Calculated properties

BaCaLaSbO6 (P-1, No. 2)
functional: r²SCAN
average Bader volume of Ba: 22.4 Å3
average Bader volume of Ca: 13.5 Å3
average Bader volume of La: 18.0 Å3
average Bader volume of Sb: 9.1 Å3
average Bader volume of O: 14.9 Å3

intermetallic La3Mg7Sn4 (C2/m, No. 12)
functional: r²SCAN
average Bader volume of La: 27.1 Å3
average Bader volume of Mg: 12.4 Å3
average Bader volume of Sn: 49.9 Å3

ordered LaGe1.5Si0.5 (Pmm2, No. 25)
functional: r²SCAN
average Bader volume of La: 23.4 Å3
average Bader volume of Ge: 24.3 Å3
average Bader volume of Si: 22.1 Å3

intermetallic Sc11Pd4Au9 (Cmmm, No. 65)
functional: r²SCAN
average Bader volume of Sc: 10.9 Å3
average Bader volume of Pd: 22.2 Å3
average Bader volume of Au: 26.9 Å3